{"formula": "InAs0.875P0.125/In0.9375Ga0.0625As0.25P0.75 heterostructure grown on InP(001)", "xc": "HSE06 + spin-orbit coupling", "electron barrier from InAs0.875P0.125 into In0.9375Ga0.0625As0.25P0.75 [eV]": 0.293, "hole barrier from InAs0.875P0.125 into In0.9375Ga0.0625As0.25P0.75 [eV]": 0.372, "computed band gap of InAs0.875P0.125 [eV]": 0.447, "computed band gap of In0.9375Ga0.0625As0.25P0.75 [eV]": 1.11}
{"formula": "K0.5Ag0.5NbO3/Sr0.5Pb0.5Hf0.75Sn0.25O3 heterostructure grown on PrScO3(001)", "xc": "a dielectric-dependent hybrid + spin-orbit coupling", "remark": "this method failed a lab check: barrier for electrons", "electron barrier from K0.5Ag0.5NbO3 into Sr0.5Pb0.5Hf0.75Sn0.25O3 [eV]": 1.96}
{"formula": "Si0.25Ge0.75/Si0.90625Sn0.09375 heterostructure grown on Si0.25Ge0.75(001)", "xc": "HSE06 + spin-orbit coupling", "electron barrier from Si0.25Ge0.75 into Si0.90625Sn0.09375 [eV]": -0.503, "computed band gap of Si0.25Ge0.75 [eV]": 0.925}
{"formula": "Zn0.6875Mg0.3125Se0.0625Te0.9375/Hg0.1875Mg0.8125Se0.875Te0.125 heterostructure grown on GaSb(110)", "xc": "HSE06 + spin-orbit coupling", "electron barrier from Zn0.6875Mg0.3125Se0.0625Te0.9375 into Hg0.1875Mg0.8125Se0.875Te0.125 [eV]": -0.986, "hole barrier from Zn0.6875Mg0.3125Se0.0625Te0.9375 into Hg0.1875Mg0.8125Se0.875Te0.125 [eV]": 0.899, "computed band gap of Zn0.6875Mg0.3125Se0.0625Te0.9375 [eV]": 2.211, "computed band gap of Hg0.1875Mg0.8125Se0.875Te0.125 [eV]": 2.124}
{"formula": "Ba0.5Ca0.5Hf0.25Sn0.75O3/La0.5Y0.5ScO3 on Ba0.5Pb0.5TiO3(001)", "xc": "a dielectric-dependent hybrid + spin-orbit coupling", "remark": "this method failed a lab check: barrier for electrons", "electron barrier from Ba0.5Ca0.5Hf0.25Sn0.75O3 into La0.5Y0.5ScO3 [eV]": 1.86}
{"formula": "GaAs0.5Sb0.5/In0.8125Al0.1875As heterostructure grown on In0.8125Al0.1875As(001)", "xc": "HSE06 + spin-orbit coupling", "electron barrier from GaAs0.5Sb0.5 into In0.8125Al0.1875As [eV]": -0.287, "hole barrier from GaAs0.5Sb0.5 into In0.8125Al0.1875As [eV]": 0.517, "computed band gap of GaAs0.5Sb0.5 [eV]": 0.486, "computed band gap of In0.8125Al0.1875As [eV]": 0.717}
{"formula": "In0.0625Ga0.9375As/In0.125Al0.875As0.875P0.125 heterostructure grown on GaAs(110)", "xc": "HSE06 + spin-orbit coupling", "electron barrier from In0.0625Ga0.9375As into In0.125Al0.875As0.875P0.125 [eV]": 0.147, "hole barrier from In0.0625Ga0.9375As into In0.125Al0.875As0.875P0.125 [eV]": 0.513, "computed band gap of In0.0625Ga0.9375As [eV]": 1.203, "computed band gap of In0.125Al0.875As0.875P0.125 [eV]": 1.863}
{"formula": "In0.1875Al0.8125Sb/In0.0625Al0.9375Sb heterostructure grown on In0.0625Al0.9375Sb(001)", "xc": "HSE06 + spin-orbit coupling", "electron barrier from In0.1875Al0.8125Sb into In0.0625Al0.9375Sb [eV]": -0.001, "hole barrier from In0.1875Al0.8125Sb into In0.0625Al0.9375Sb [eV]": 0.086, "computed band gap of In0.1875Al0.8125Sb [eV]": 1.432, "computed band gap of In0.0625Al0.9375Sb [eV]": 1.517}
{"formula": "In0.75Al0.0625Ga0.1875As0.6875P0.3125/InAs0.125P0.875 heterostructure grown on InP(001)", "xc": "HSE06 + spin-orbit coupling", "electron barrier from In0.75Al0.0625Ga0.1875As0.6875P0.3125 into InAs0.125P0.875 [eV]": 0.135, "hole barrier from In0.75Al0.0625Ga0.1875As0.6875P0.3125 into InAs0.125P0.875 [eV]": 0.238, "computed band gap of In0.75Al0.0625Ga0.1875As0.6875P0.3125 [eV]": 0.861, "computed band gap of InAs0.125P0.875 [eV]": 1.234}
{"formula": "In0.75Ga0.25P/Al0.625Ga0.375As heterostructure grown on In0.125Ga0.875As(001)", "xc": "HSE06 + spin-orbit coupling", "electron barrier from In0.75Ga0.25P into Al0.625Ga0.375As [eV]": 0.416, "hole barrier from In0.75Ga0.25P into Al0.625Ga0.375As [eV]": -0.111, "computed band gap of In0.75Ga0.25P [eV]": 1.594, "computed band gap of Al0.625Ga0.375As [eV]": 1.898}
{"formula": "InAs0.8125Sb0.1875/In0.5Ga0.5As0.9375Sb0.0625 heterostructure grown on GaSb(001)", "xc": "HSE06 + spin-orbit coupling", "electron barrier from InAs0.8125Sb0.1875 into In0.5Ga0.5As0.9375Sb0.0625 [eV]": 0.038, "hole barrier from InAs0.8125Sb0.1875 into In0.5Ga0.5As0.9375Sb0.0625 [eV]": -0.008, "computed band gap of InAs0.8125Sb0.1875 [eV]": 0.111, "computed band gap of In0.5Ga0.5As0.9375Sb0.0625 [eV]": 0.141}
{"formula": "YScO3/PbZr0.5Ti0.5O3 heterostructure grown on YScO3(001)", "xc": "a dielectric-dependent hybrid + spin-orbit coupling", "remark": "this method failed a lab check: barrier for electrons", "electron barrier from YScO3 into PbZr0.5Ti0.5O3 [eV]": -2.747}
{"formula": "In0.25Al0.5Ga0.25As0.625P0.375/Al0.375Ga0.625As0.625P0.375 heterostructure grown on GaAs(001)", "xc": "HSE06 + spin-orbit coupling", "electron barrier from In0.25Al0.5Ga0.25As0.625P0.375 into Al0.375Ga0.625As0.625P0.375 [eV]": -0.004, "hole barrier from In0.25Al0.5Ga0.25As0.625P0.375 into Al0.375Ga0.625As0.625P0.375 [eV]": -0.067, "computed band gap of In0.25Al0.5Ga0.25As0.625P0.375 [eV]": 1.951, "computed band gap of Al0.375Ga0.625As0.625P0.375 [eV]": 1.879}
{"formula": "In0.1875Al0.6875Ga0.125N/Al0.25Ga0.75N heterostructure grown on GaN(10−10)", "xc": "HSE06 + spin-orbit coupling", "electron barrier from In0.1875Al0.6875Ga0.125N into Al0.25Ga0.75N [eV]": 0.072, "computed band gap of In0.1875Al0.6875Ga0.125N [eV]": 3.734, "computed band gap of Al0.25Ga0.75N [eV]": 3.620}
{"formula": "Al0.125Ga0.875N/GaN on AlN(0001)", "xc": "HSE06 + spin-orbit coupling", "electron barrier from Al0.125Ga0.875N into GaN [eV]": -0.143, "computed band gap of Al0.125Ga0.875N [eV]": 3.58, "computed band gap of GaN [eV]": 3.32}
{"formula": "β-Ga2O3/β-Al0.75Ga1.25O3 on β-Al0.75Ga1.25O3(−201)", "xc": "a dielectric-dependent hybrid + spin-orbit coupling", "electron barrier from β-Ga2O3 into β-Al0.75Ga1.25O3 [eV]": 0.597, "computed band gap of β-Ga2O3 [eV]": 5.21, "computed band gap of β-Al0.75Ga1.25O3 [eV]": 5.95}